First-principles data

GaInZr6 in Pm-3
functional: r²SCAN
perceptual lightness L*: 82
CIELAB a*: 2
b*: 0.00
C*: 2

Ir3RhY2 in R-3m
functional: r²SCAN
perceptual lightness L*: 85
CIELAB a*: 2
b*: 1
C*: 2

ZnAg6Sb in P4/mmm
functional: r²SCAN
perceptual lightness L*: 88
CIELAB a*: 2
b*: 12
C*: 12

Cs3Pb2Cl9 in P-3m1
functional: r²SCAN+rVV10
perceptual lightness L*: 38
CIELAB a*: 10
b*: 5
C*: 11

PdRhV2 in P4/mmm
functional: r²SCAN
perceptual lightness L*: 83
CIELAB a*: 1
b*: 0.00
C*: 1

Pt3Pd4 in C2/m
functional: r²SCAN
perceptual lightness L*: 89
CIELAB a*: 0.00
b*: 4
C*: 4

AgBaGe2 in Cmcm
functional: r²SCAN
perceptual lightness L*: 72
CIELAB a*: 2
b*: 1
C*: 2

Sn2CuBaS4 in Cmcm
functional: r²SCAN
perceptual lightness L*: 62
CIELAB a*: -1
b*: -11
C*: 11

Cu8Se3S3 in R-3m
functional: r²SCAN
perceptual lightness L*: 47
CIELAB a*: -12
b*: -17
C*: 21

InZn5Y2 in Cmcm
functional: r²SCAN
perceptual lightness L*: 77
CIELAB a*: 1
b*: 4
C*: 4

AgPt8Ca3 in R3m
functional: r²SCAN
perceptual lightness L*: 81
CIELAB a*: 2
b*: 5
C*: 5

Zn5Rh8B4 in Cmmm
functional: r²SCAN
perceptual lightness L*: 76
CIELAB a*: -1
b*: 5
C*: 5

Pd2CaSrAs2 in P-3m1
functional: r²SCAN
perceptual lightness L*: 71
CIELAB a*: -4
b*: 5
C*: 6

Cu2Pt2Y in I4/mmm
functional: r²SCAN
perceptual lightness L*: 77
CIELAB a*: 3
b*: 2
C*: 4

Zn2Au4Cu3 in C2/m
functional: r²SCAN
perceptual lightness L*: 88
CIELAB a*: 7
b*: 20
C*: 21

Ga5PtIr4 in P4/mmm
functional: r²SCAN
perceptual lightness L*: 76
CIELAB a*: 2
b*: 8
C*: 9

MnFeIr2 in P4/mmm
functional: r²SCAN
perceptual lightness L*: 86
CIELAB a*: -3
b*: 0.00
C*: 3

PdCsH3 in P63/mmc
functional: r²SCAN
perceptual lightness L*: 69
CIELAB a*: 0.00
b*: 0.00
C*: 0.00

GaPtEr in Pnma
functional: r²SCAN
perceptual lightness L*: 74
CIELAB a*: 1
b*: 7
C*: 7

Zn3PdSr2 in Fmmm
functional: r²SCAN
perceptual lightness L*: 85
CIELAB a*: -2
b*: 2
C*: 3

Mg4AgIn5 in P4/mmm
functional: r²SCAN
perceptual lightness L*: 93
CIELAB a*: -1
b*: 1
C*: 2

CuRh2Y3 in P-3m1
functional: r²SCAN
perceptual lightness L*: 73
CIELAB a*: 6
b*: 9
C*: 11

CdBaSb2 in I4/mmm
functional: r²SCAN+rVV10
perceptual lightness L*: 64
CIELAB a*: -2
b*: -11
C*: 12

Pt3MgSr2Ge4 in P-4m2
functional: r²SCAN
perceptual lightness L*: 78
CIELAB a*: 0.00
b*: 14
C*: 14

Sc2YAs3 in P-3m1
functional: r²SCAN
perceptual lightness L*: 70
CIELAB a*: 0.00
b*: 1
C*: 1

Sr2Pd6ZnSi in C2/m
functional: r²SCAN
perceptual lightness L*: 77
CIELAB a*: 2
b*: -2
C*: 2

CoEuOS in P63mc
functional: r²SCAN
perceptual lightness L*: 43
CIELAB a*: 3
b*: -4
C*: 5

ZrRhPdAu in Pmmm
functional: r²SCAN
perceptual lightness L*: 84
CIELAB a*: -1
b*: -4
C*: 4

V in Fddd
functional: r²SCAN
perceptual lightness L*: 81
CIELAB a*: 1
b*: 0.00
C*: 1

La2RhAu3Ge4 in P-4m2
functional: r²SCAN
perceptual lightness L*: 77
CIELAB a*: -2
b*: 3
C*: 4

GaHfMg in P63/mmc
functional: r²SCAN
perceptual lightness L*: 77
CIELAB a*: 0.00
b*: -5
C*: 5

Zn2V3TiC2 in P3m1
functional: r²SCAN
perceptual lightness L*: 77
CIELAB a*: 1
b*: 2
C*: 2